Simulation summary

zirconium tin telluride ZrSnTe (P4/nmm); PBEsol + spin-orbit coupling; resistivity at 300 K (a): 26 μΩ cm; resistivity at 300 K (c): 170 μΩ cm
intermetallic Zr₂Co₃Pt₃ (Pmmm); r2SCAN; states at the Fermi level: 0.30 per eV per atom
Ba2CdIn (Fm-3m); PBEsol (remark: without LO-TO splitting); highest zone-center phonon frequency: 93 cm⁻¹
ordered Hf₀.₅Zr₀.₅Mo₂ (F-43m); r2SCAN; mean Bader charge (Hf): 1.39 e; mean Bader charge (Zr): 1.44 e; mean Bader charge (Mo): -0.71 e
Sr3ZnPtO6 (R-3c); r2SCAN; electron density of states mass: 21 m_e; effective density of conduction states at 300 K: 2.5e+21 per cm³; distance to the next conduction band: 0.00 eV; hole mass: 2.2 m_e; hole density of states mass: 4.8 m_e; effective density of valence states at 300 K: 2.6e+20 per cm³
C₁₆H₁₄Br₂N₂ (P2₁/c); r²SCAN+rVV10; electron mass (at 6° from c): 6.7 m_e; electron mass (along b): 27 m_e; electron mass (at 6° from the normal to the bc plane): 44 m_e
scandium zirconium carbide Sc₃Zr₆C₈ (P1); LDA; shear modulus: 135 GPa; Young's modulus: 325 GPa
(111)-oriented L21 InPt₂Sc surface, half a layer of In termination above Pt; r2SCAN; surface energy: 1.36 J/m²
Si5C3 (P3m1), (11-20) surface, 7.9 Å film; Tersoff (force field); surface energy: 1.48 J/m²
intermetallic Cr₃Mn (P4/mmm); r2SCAN; states at the Fermi level per eV per atom of its element (Cr 3d): 0.47; states at the Fermi level per eV per atom of its element (Mn 3d): 0.25
CMoN₂Ta₂ (Pm); PBEsol; volume: 11.1 Å³ per atom
InSb₂Te₄ (R-3m), nanosheet, 1 layer; r²SCAN+D3(BJ); work function: 4.62 eV
MgCN₂ (magnesium cyanamide) (R-3m), +1% uniaxial strain along [0001]; HSE06+BSE; binding energy of the lowest direct exciton: 1.644 eV; refractive index at 589 nm with excitons: 1.925
GaAl3O6 (P-1), at 600 K; r2SCAN; lattice thermal conductivity: 10 W/(m K); isotopically pure lattice thermal conductivity: 10 W/(m K); lattice thermal conductivity in 100 nm grains: 7.1 W/(m K); lattice thermal diffusivity: 2.6 mm²/s; isochoric heat capacity: 3.83 MJ/(m³ K); heat capacity weighted anharmonic linewidth percent of frequency: 1.9
scandium palladium selenide Sc₇Pd₂Se₂ (Imm2), (100) surface plane, Sc₇Pd₂Se₂ termination above Sc₇Pd₂Se₂; r2SCAN; tensile surface stress averaged over directions: 1.3 N/m
yttrium iridium silicide Y₂IrSi (Amm2), (010) surface plane, 10.3 Å film; HSE12; theoretical band gap: 0.00 eV